Calculated properties

Compound	Symmetry	Case	Method	Remark	Result
hexagonal Ta7BiO19	P-6c2, hexagonal	Ti incorporated on the Ta sublattice, site 12l at 0.03 0.33 0.16	r2SCAN with HSE06 band edges	-	transition level above valence band (+3/+2) 0.48 eV; transition level below conduction band (+3/+2) 3.94 eV; transition level above valence band (0/-1) 0.91 eV; transition level below conduction band (0/-1) 3.50 eV
monoclinic ZnHgS2	Cm, monoclinic	Zn-on-Hg antisite, site 2a at 0 0 0	DD-RSH-CAM	further charges may be stable	transition level above valence band (+2/0) 0.05 eV; transition level below conduction band (+2/0) 1.86 eV
monoclinic WScN3	P21/m, monoclinic	W-on-Sc antisite	HSE06	-	transition level above valence band (+3/+2) 1.54 eV; transition level below conduction band (+3/+2) 1.04 eV; transition level above valence band (+2/+1) 1.71 eV; transition level below conduction band (+2/+1) 0.88 eV; transition level above valence band (+1/-1) 2.20 eV; transition level below conduction band (+1/-1) 0.38 eV
cotunnite HfO2	Pnma	S on O's site, site 4c at 0.48 0.25 0.84	HSE06	further charges may be stable	transition level above valence band (+4/+2) 1.29 eV; transition level below conduction band (+4/+2) 3.69 eV; transition level above valence band (+2/0) 1.58 eV; transition level below conduction band (+2/0) 3.40 eV